Task: estimate the r2SCAN result for Cu2ZrGa (Fm-3m).
Answer: formation energy -0.3 eV/atom

Q: What does r2SCAN give for Ca2Pd2Sb (P4/mbm)?
A: The formation energy is -0.8 eV/atom.

Q: What does r²SCAN+rVV10 give for C4H14B5NO11 (P-1)?
A: The formation energy is -1.3 eV/atom.

Task: estimate the r²SCAN+rVV10 result for Ca2LaSe3 (P-3m1).
Answer: formation energy -2.3 eV/atom

Q: What does r2SCAN give for NaGdSiS4 (P21)?
A: The formation energy is -1.6 eV/atom.

Q: What does MACE-MPA-0 (machine-learned potential) give for Zr2TiN3 (Immm)?
A: The formation energy is -1.7 eV/atom.

Q: What does r2SCAN give for YMn2S4 (P-1)?
A: The formation energy is -1.4 eV/atom.

Task: estimate the r2SCAN result for MoGeAs (Cm).
Answer: formation energy -0.2 eV/atom

Q: What does r²SCAN+D3(BJ)+SOC give for In2Al2NAs3 (Cm)?
A: The formation energy is -0.4 eV/atom.

Task: estimate the r2SCAN result for GdHfF7 (P21).
Answer: formation energy -4.2 eV/atom

Task: estimate the SevenNet-l3i5 (machine-learned potential) result for Rb3SO4F (P-43m).
Answer: formation energy -2.0 eV/atom

Q: What does BLYP give for CoPd3Sn4 (P-3m1) (remark: doubtful: it includes the strain energy of another functional's geometry)?
A: The formation energy is -0.2 eV/atom.

Q: What does MS2 give for Mg2SeTe (Cm) (Cm order) (remark: doubtful: it includes the strain energy of another functional's geometry)?
A: The formation energy is -1.1 eV/atom.

Q: What does PBEsol give for MoRhCu4 (F-43m)?
A: The formation energy is 0.1 eV/atom.

Task: estimate the r2SCAN result for BaGaGeSi4 (Pnma).
Answer: formation energy -0.2 eV/atom

Task: estimate the r²SCAN+rVV10 result for rocksalt lead polonide.
Answer: formation energy -0.3 eV/atom

Q: What does r²SCAN+rVV10 give for Cs2TlScS4 (Fddd)?
A: The formation energy is -1.3 eV/atom.

Task: estimate the r2SCAN result for V2NiCuSi2 (Pmn21).
Answer: formation energy -0.5 eV/atom

Q: What does r2SCAN give for La2PtIn3 (P63/mmc)?
A: The formation energy is -0.8 eV/atom.

Q: What does r²SCAN+rVV10 give for Ba2Ca2As2O (I4/mmm)?
A: The formation energy is -2.0 eV/atom.

Q: What does SCAN give for potassium cyanide (Pmmn)?
A: The formation energy is -0.4 eV/atom.
As measured, KCN (Fm-3m) has a formation enthalpy of -113 kJ/mol (298 K).

Task: estimate the r²SCAN+SOC result for ZrPdPt7 (Fmm2).
Answer: formation energy -0.5 eV/atom